{"compound": "Ge2Hf3SiN8", "space_group": "Pm", "method": "PET-MAD-S 1.6+D3(BJ) (machine-learned potential)", "formation energy [eV/atom]": -1.07}
{"compound": "InMg2SbO6", "space_group": "#146", "method": "DD-r2SCANH with spin-orbit coupling", "calculated band gap [eV]": 5.40}
{"compound": "TlCsF4", "space_group": "#123", "method": "hybrid DFT (HSE06)", "calculated band gap [eV]": 3.88}
{"compound": "Ni3Th3Sb4", "space_group": "#220", "system": "element: Sb", "method": "r2SCAN, harmonic", "lowest optical phonon at Γ (negative if imaginary) by r2SCAN [cm⁻¹]": 76, "highest phonon at Γ without the LO shift by r2SCAN [cm⁻¹]": 195, "lowest phonon among the waves that double the cell (negative if imaginary) by r2SCAN [cm⁻¹]": 55, "most imaginary phonon (negative, or 0 if there is none) by r2SCAN [cm⁻¹]": 0, "top of the phonon spectrum by r2SCAN [cm⁻¹]": 195, "mean phonon frequency by r2SCAN [cm⁻¹]": 127}